Calculated properties

Within r²SCAN, MnPt5Zn2 (I4/mmm) is found to have an energy above hull (E_hull) of 32 meV atom⁻¹, an E_coh of 4.86 eV atom⁻¹, a D(EF) of 0.59 per eV per atom, a Sommerfeld constant without mass enhancement of 11.20 mJ/(mol K²), a volumetric mass density of 16.49 g/cm³ and a formation energy E_f calculated with spin–orbit coupling (SOC) of -0.515 eV atom⁻¹.
Within r²SCAN, VCrNi6 (Amm2) is found to have an energy above hull (E_hull) of 74 meV atom⁻¹, an E_coh of 4.55 eV atom⁻¹, a D(EF) of 0.86 per eV per atom, a Sommerfeld constant without mass enhancement of 16.16 mJ/(mol K²) and a volumetric mass density of 8.55 g/cm³.
Rh8CoNi (P2/m) was studied in PBEsol+DMFT, where its electronic specific-heat coefficient γ equals 70.68 mJ/(mol K²).
Within PBEsol+DMFT, W5TiAl2 (P-4m2) is found to have an electronic specific-heat coefficient γ of 9.784 mJ/(mol K²).
Within r²SCAN+rVV10, K3Y2ScS6 (C2/m) is found to have a 50 K vibrational entropy of 28 J/(mol K), a 100 K vibrational entropy of 108 J/(mol K), a 200 K vibrational entropy of 259 J/(mol K), a 298 K vibrational entropy of 366 J/(mol K), a 600 K vibrational entropy of 566 J/(mol K) and a 1000 K vibrational entropy of 718 J/(mol K).
Within PBEsol+DMFT, Cr5Ir (P4/mmm) (-1.5% equibiaxial strain in (001)) is found to have an electronic specific-heat coefficient γ of 18.378 mJ/(mol K²).
Within r²SCAN, AgAl (P2_1/m) is found to have an energy above hull (E_hull) of 24 meV atom⁻¹, an E_coh of 3.25 eV atom⁻¹, a D(EF) of 0.22 per eV per atom, a Sommerfeld constant without mass enhancement of 1.04 mJ/(mol K²) and a volumetric mass density of 6.65 g/cm³.
PtNiSb4 (P2/m) was studied in PBEsol+DMFT, where its electronic specific-heat coefficient γ equals 5.358 mJ/(mol K²).
W(PO4)F (C2/c) was studied in r²SCAN+U, where its isochoric molar heat capacity at 50 K equals 21.0 J/(mol K), its isochoric molar heat capacity at 100 K equals 50.4 J/(mol K), its isochoric molar heat capacity at 200 K equals 92.4 J/(mol K), its isochoric molar heat capacity at 298 K equals 117.6 J/(mol K), its isochoric molar heat capacity at 600 K equals 152.6 J/(mol K) and its isochoric molar heat capacity at 1000 K equals 165.9 J/(mol K).
PbVO3Cl (Pnma) was studied in r²SCAN+rVV10, where its isochoric molar heat capacity at 50 K equals 34.8 J/(mol K), its isochoric molar heat capacity at 100 K equals 66.6 J/(mol K), its isochoric molar heat capacity at 200 K equals 101.4 J/(mol K), its isochoric molar heat capacity at 298 K equals 118.8 J/(mol K), its isochoric molar heat capacity at 600 K equals 139.2 J/(mol K) and its isochoric molar heat capacity at 1000 K equals 145.8 J/(mol K).
Within PBEsol+DMFT, La2Fe17 (R-3m) (-2% equibiaxial strain in (0001)) is found to have an electronic specific-heat coefficient γ of 286.7 mJ/(mol K²).
La2Pd4ZnSb3 (P-4m2) was studied in r²SCAN, where its energy above hull (E_hull) equals 28 meV atom⁻¹, its E_coh equals 4.29 eV atom⁻¹, its D(EF) equals 0.44 per eV per atom, its Sommerfeld constant without mass enhancement equals 10.4 mJ/(mol K²), its volumetric mass density equals 8.61 g/cm³ and its formation energy E_f calculated with spin–orbit coupling (SOC) equals -0.944 eV atom⁻¹.
Within r²SCAN, fcc elemental rubidium (Rb) is found to have an energy above hull (E_hull) of 0.0 meV atom⁻¹, an E_coh of 0.75 eV atom⁻¹, a D(EF) of 0.84 per eV per atom, a Sommerfeld constant without mass enhancement of 1.98 mJ/(mol K²) and a volumetric mass density of 1.49 g/cm³. Experimentally, Rb (Im-3m) has a Sommerfeld coefficient of 2.41 mJ/(mol K²) (low-temperature calorimetry). Experimentally, Rb (bcc, Im-3m) has a cohesive energy of 80.9 kJ/mol, or 0.838 eV per atom and a density of 1532 kg/m³, or 1.532 g/cm³ (293 K).
Within r²SCAN, Ca4In2N (I4_1/amd) is found to have an energy above hull (E_hull) of 0.0 meV atom⁻¹, an E_coh of 3.36 eV atom⁻¹, a D(EF) of 0.28 per eV per atom, a Sommerfeld constant without mass enhancement of 4.62 mJ/(mol K²) and a volumetric mass density of 3.86 g/cm³. Experimentally, Ca4In2N (tetragonal) has a density of 3.82 g/cm³ (X-ray density from lattice parameters).
V2TaSn (Cmcm) was studied in PBEsol+DMFT, where its electronic specific-heat coefficient γ equals 11.120 mJ/(mol K²).
Mg3Ru3Ge2Si (P-62m) was studied in r²SCAN, where its energy above hull (E_hull) equals 7 meV atom⁻¹, its E_coh equals 4.47 eV atom⁻¹, its D(EF) equals 0.40 per eV per atom, its Sommerfeld constant without mass enhancement equals 8.46 mJ/(mol K²) and its volumetric mass density equals 6.80 g/cm³.